At the DFT (r2SCAN) level, Zr<sub>2</sub>Ta<sub>3</sub>W [R-3m] shows a states at Fermi level with spin-orbit coupling of 1.35 per eV per atom and a cohesive energy with spin-orbit coupling of 6.88 eV/atom.
According to DFT (r2SCAN), Mn<sub>3</sub>FeRh<sub>2</sub> [P4/mmm] (remark: without LO-TO splitting) has a highest zone-center phonon of 258 cm-1.
According to r2SCAN+rVV10, Tl3YAc2Te6 [C2/m] has a calculated least direct gap of 1.85 eV and a calculated band gap with spin-orbit coupling of 1.15 eV.
At the DFT (r2SCAN) level, ZnCdSn<sub>2</sub>As<sub>4</sub> [P1] shows a formation energy of -0.23 eV/atom.
At the DFT (r2SCAN) level, MgNiIrSn [I-4m2] shows a plasma frequency of 5.63 eV, a rms Fermi velocity of 7.38 ×10⁵ m/s, a resistivity times mean free path of 12.5 ×10⁻¹⁶ Ω m², a lowest plasma frequency of 4.40 eV, a highest plasma frequency of 7.51 eV and a resistivity times mean free path along best axis of 7.12 ×10⁻¹⁶ Ω m².
According to DFT (PBEsol), ZnSnBi<sub>2</sub> [R3m] has a lowest optical phonon at the zone centre (negative if imaginary) of 23.61 cm⁻¹.
According to DFT (r2SCAN), β-calcium tetraborate has an electron Frohlich coupling of 5.18, an electron polaron binding of 430 meV, a hole Frohlich coupling of 7.54 and a mean longitudinal polar phonon of 77 meV.
At the r2SCAN with HSE06 band edges level, a native Zn interstitial (Zn<sub>i</sub>) in strontium zinc oxide [Pnma] (at the allowed chemical potentials that minimize its formation energy) shows a formation energy with Fermi level in mid gap of 1.83 eV.
According to r2SCAN+rVV10, CaHfZnSb<sub>3</sub> [P2<sub>1</sub>/m] has a unscreened plasma energy of free electrons of 3.22 eV, a least unscreened plasma energy over polarisations of 2.14 eV, a lowest plasmon of 14.88 eV, a sunlight absorbed by an opaque piece of 55 %, a daylight through a 10 nm film of 32 % and a width of hyperbolic range of 0.00 eV.
At the DFT (r2SCAN) level, Y5Si4 [P21/c] shows a states at the Fermi level per eV per atom of its element (Y 4d) of 0.85 and a states at the Fermi level per eV per atom of its element (Si 3p) of 0.17.
At the HSE06 + SOC level, Al0.9375Ga0.0625P0.8125Sb0.1875/Hg0.125Zn0.875S0.875Te0.125 on GaAs(110) (remark: this method failed a lab check: barrier for electrons) shows an electron barrier from the first layer into the second of -0.228 eV.
According to r2SCAN + SOC, Rb<sub>3</sub>Cd<sub>2</sub>Br<sub>7</sub> [I4/mmm] has a r2SCAN gap with the coupling of 2.13 eV.
At the r2SCAN+rVV10 level, I-42d MgGeAs2(110) on Pbam Bi2Al4O9(100) shows a work of separation of 0.786 J/m², a shortest distance across of 1.78 Å and an interface dipole of 1.27 eV.
At the r2SCAN+U level, YAcPuO6 [P-31c] shows a mean Bader charge (Y) of 2.22 e, a mean Bader charge (Ac) of 2.39 e, a mean Bader charge (Pu) of 2.66 e and a mean Bader charge (O) of -1.21 e.
At the DFT (r2SCAN) level, ScZrFe<sub>2</sub>Si<sub>2</sub>C [Cm] shows an electrons per atom (filled shells, Si 3p) of 3.0, a band centre from the Fermi level (filled shells, Si 3p) of -3.68 eV, an electrons per atom (filled shells, C 2p) of 3.3 and a band centre from the Fermi level (filled shells, C 2p) of -4.41 eV.
At the DFT (r2SCAN) level, LaYPd<sub>4</sub>In<sub>2</sub> [P-6m2] shows a volume of 21.1 Å³/atom.